At the DFT-PBEsol level, GeSnO4 (No. 5) shows a volume of the unit cell of 456.8 Å³ and a number of atoms in the cell of 24.
According to PET-MAD-S 1.6 (machine-learned potential), Sn5Pb3Si2 (No. 44) has a volume of the unit cell of 676.0 Å³, a number of atoms in the cell of 20 and a volume per atom of 33.80 Å³.
According to rVV10, C6H5IN2 (No. 2) has a volume of the unit cell of 368.2 Å³ and a number of atoms in the cell of 28.
At the PBE+D3(BJ) level, VSe2 (vanadium diselenide) (No. 205) shows a volume of the unit cell of 232.2 Å³ and a number of formula units Z of 4.
At the SevenNet-l3i5 (machine-learned potential) level, M-yttrium tantalate (No. 15) shows a volume of the unit cell (Z = 4) of 303.3 Å³.
According to DFT-r2SCAN, Ba3Ag2Bi4 (C2/m) has a volume of the unit cell (18 atoms) of 646.8 Å³.
At the DFT-HSE06 level, V3Ni2 (I4/mmm) shows a volume of the unit cell (10 atoms) of 118.0 Å³ and a volume per atom of 11.80 Å³.
According to r²SCAN+rVV10, TcSI (No. 119) has a volume of the unit cell (24 atoms) of 559.7 Å³.
According to LAK, Rb2P3 (No. 69) has a volume of the unit cell of 1279 Å³ and a number of atoms in the cell of 40.
At the DFT-HSE06 level, InHgBi2As2 (Pm) shows a volume of the unit cell (6 atoms) of 165.1 Å³ and a volume per atom of 27.51 Å³.
At the rMS-RPBEl level, Sr2Au (No. 139) shows a volume of the unit cell (Z = 2) of 225.1 Å³.
According to DFT-r2SCAN, TiMn3 (No. 12) has a volume of the unit cell (24 atoms) of 342.5 Å³ and a volume per atom of 14.27 Å³.
According to r²SCAN+rVV10, C12OBr10 (No. 2) has a volume of the unit cell of 925.5 Å³, a number of formula units Z of 2 and a volume per atom of 20.12 Å³.
According to SevenNet-0 (machine-learned potential), SrGaInS4 (No. 125) has a volume of the unit cell of 356.6 Å³ and a number of formula units Z of 2.
At the r²SCAN+D3(BJ) level, H2AlCl5 (No. 1) shows a volume of the unit cell (Z = 1) of 181.9 Å³.
At the DFT-r2SCAN level, Al2InB3Sb5As (No. 1) shows a volume of the unit cell (Z = 1) of 281.5 Å³.